DFT results

According to r2SCAN, rock-salt CTi (Fm3̄m) has an energy released upon reaction with solid Ni of 0.00 eV per Ni atom and a first-step mass gain due to Ni uptake of 0.0 %.